Computed values

LDA gives ordered InAs0.8Sb0.2 (space group I-4m2, No. 119) a conventional cell volume (20 atoms) of 570.8 Å³ and a volume per atom of 28.54 Å³.
r2SCAN predicts that TlCu3S2 (space group C2/m) has a conventional cell volume of 431.5 Å³ and a number of formula units Z of 4.